Ti8N5 [P-4m2], (001)-oriented surface; the study of adsorption in HSE06 (starting from r2SCAN's structures); adsorption energy of O by HSE06 -2.955 eV
Pd2AgSe3 [P-3m1], (0001)-oriented surface; the study of adsorption in HSE06 (starting from r2SCAN+rVV10's structures); adsorption energy of O by HSE06 2.68 eV; adsorption energy of S by HSE06 0.93 eV; adsorption energy of O less that of S by HSE06 1.75 eV